First-principles data

Crystal	Space group	Case	Method	Remark	Result
Ca3MgZn3	No. 12	-	r2SCAN	-	density of states at the Fermi level 0.69 per eV per atom
Zr2V2C3N	No. 166	on the lattice of Ti2V2C3N	r2SCAN	-	DOS within ~0.2 eV of EF 0.366 states/eV per atom; G_VRH 233.4 GPa; Young's modulus (Voigt–Reuss–Hill average) 599.2 GPa; C11 744.7 GPa; C12 239.8 GPa; C13 379.4 GPa
CuCr5Se8	F-43m	-	MACE-MPA-0 (machine-learned potential)	-	volume per atom 21.0 Å^3/atom
SiSe	No. 186	-	HSE06	doubtful: it includes the strain energy of another functional's geometry	E − E(Cmc21) 648.5 meV/atom
HgTaSe2	No. 187	-	r²SCAN+rVV10	-	DOS at the Fermi level (SOC included) 0.57 per eV per atom
LiCdBO3	P-1	-	r2SCAN	-	single-axis rms displacement u_rms (Li, 0 K) 0.079 angstrom; single-axis rms displacement u_rms (Cd, 0 K) 0.040 angstrom; single-axis rms displacement u_rms (B, 0 K) 0.053 angstrom; single-axis rms displacement u_rms (O, 0 K) 0.059 angstrom
LiAc4Ti3O12	No. 2	-	r²SCAN+U	-	ΘCW -47 K
YZrN2	No. 166	-	r2SCAN	-	volume per atom 13.2 Å^3/atom
GaAlF6	No. 148	-	r2SCAN	without LO-TO splitting	highest phonon wavenumber at q = 0 (without LO–TO splitting) 681 cm⁻¹
LaGaOS2	No. 57	F on the O site (F_O)	r²SCAN with HSE06 band edges	-	(+/−) CTL above the VBM 2.33 eV; (+/−) CTL below the CBM 0.71 eV
Ca2MgNi4Al3	No. 115	-	SevenNet-0 (machine-learned potential)	-	volume per atom 17.4 Å^3/atom
FeV2O6	C2/m	-	r²SCAN+U	-	hole effective mass along b 10 m_e
MgNiNpO6	No. 15	-	HSE06	-	theoretical band-gap energy 2.30 eV
Cu2ZnSiTe2Se2	No. 5	Bi on the Si site (Bi_Si)	r²SCAN, against HSE06's band edges	-	EA − EV 0.79 eV; deepest defect energy level (above the VBM or below the CBM, whichever is closer) 0.56 eV
Ca2BiSb	No. 160	-	r²SCAN+rVV10	-	Sb quadrupolar coupling magnitude 576 MHz; Sb NQR frequency ν_NQR (highest line) 173 MHz
Sc5Ni9Si7	No. 174	-	r2SCAN	-	CIE L* 77; colour parameter a* 1; CIE 1976 b* coordinate 3; colour coordinate C* (CIELAB) 4
Tb2FeGa6	No. 225	-	r2SCAN	4f moments left out	net magnetic moment μ 0.25 μB per atom
Cr2S3	R-3c	-	r2SCAN	-	net magnetic moment μ 1.20 μB per atom
Pr2CoC	No. 71	-	r2SCAN	-	shear modulus 27 GPa; Young's modulus 68 GPa
beta-OsP4	No. 2	-	r2SCAN	-	atomisation energy per atom including spin-orbit effects 4.72 eV atom⁻¹
V3AlH	P42/mnm	(102) surface	r2SCAN	-	work function 3.93 eV
CaAuAgGe2	No. 119	-	HSE06	-	volume per atom 20.5 Å^3/atom
barium titanate (010) [Amm2]/lanthanum disilicate (011) [P2_1/c] heterointerface	-	-	r²SCAN+rVV10 with HSE06 band edges	-	valence band offset ΔEv (positive if lower in La2Si2O7) -0.34 eV; conduction band offset ΔEc (positive if lower in La2Si2O7) -3.78 eV
MnFeSi2	P21	(010) surface	r2SCAN	-	surface energy γ 1.88 J m-2